Computed values

At the r²SCAN+rVV10 with HSE06 band edges level, F-43m AlSb(110) on P42/mnm SnO2(110) shows a valence band offset (AlSb relative to SnO₂) of 2.42 eV and a conduction band offset (AlSb relative to SnO₂) of 1.12 eV. According to r²SCAN+rVV10 with HSE06 band edges, tetragonal BaO₂(001) with a hexagonal TlInS₂(101̄0) overlayer has a valence band offset (TlInS₂ relative to BaO₂) of 0.858 eV and a conduction band offset (TlInS₂ relative to BaO₂) of -2.22 eV. At the r²SCAN+rVV10 with HSE06 band edges level, Ibam SiSe2(110) on Cmc21 BaZnF4(010) shows a valence band offset (SiSe₂ relative to BaZnF₄) of 2.73 eV and a conduction band offset (SiSe₂ relative to BaZnF₄) of -1.78 eV. According to r²SCAN+rVV10 with HSE06 band edges, orthorhombic Gd₃GaO₆(110) with an orthorhombic MgTi₂O₅(001) overlayer (remark: 4f levels left out) has a valence band offset (MgTi₂O₅ relative to Gd₃GaO₆) of -0.611 eV and a conduction band offset (MgTi₂O₅ relative to Gd₃GaO₆) of -1.49 eV. According to r²SCAN+rVV10 with HSE06 band edges, F-43m ZnS(100) on P-31m PbSb2O6(10-12) has a valence band offset (ZnS relative to PbSb₂O₆) of 0.77 eV and a conduction band offset (ZnS relative to PbSb₂O₆) of 0.96 eV. According to r²SCAN+rVV10 with HSE06 band edges, cubic CsBr(110) with a cubic GaP(110) overlayer has a valence band offset (GaP relative to CsBr) of 2.09 eV and a conduction band offset (GaP relative to CsBr) of -1.26 eV. According to r²SCAN+rVV10 with HSE06 band edges, trigonal La₂O₂S(0001) with an orthorhombic BeSiN₂(010) overlayer has a valence band offset (BeSiN₂ relative to La₂O₂S) of 0.330 eV and a conduction band offset (BeSiN₂ relative to La₂O₂S) of 2.75 eV. According to r²SCAN+rVV10 with HSE06 band edges, cubic GaAs(110) with an orthorhombic MoO₃(100) overlayer has a valence band offset (MoO₃ relative to GaAs) of -3.15 eV and a conduction band offset (MoO₃ relative to GaAs) of -1.26 eV.